DFT results

[GW (G0W0 from PBE)] zincblende beryllium monosulfide in F-43m, #216: theoretical energy band gap = 4.38 eV; vs lab value: band gap 5.5 eV
[GGA-PBEsol] NaAlSiO4 in I-4, #82: theoretical energy band gap = 4.89 eV
[r²SCAN] Rb2AuBi in Cmcm, #63: theoretical energy band gap = 1.16 eV
[HSE06+D3] AgHgNO3 in Cm, #8: theoretical energy band gap = 1.44 eV
[HSE06+D3] Ca2MgTe2I2 in R-3m, #166: theoretical energy band gap = 3.09 eV
[r²SCAN] strontium tetrafluoroberyllate (SrBeF4) in I41/a, #88: theoretical energy band gap = 8.64 eV
[DD-r2SCANH with spin-orbit coupling] Cs2NiCl6 in Fm-3m, #225: theoretical energy band gap = 2.90 eV
[r²SCAN] Li4SeS in R-3m, #166, 1 + 1 superlattice: theoretical energy band gap = 3.49 eV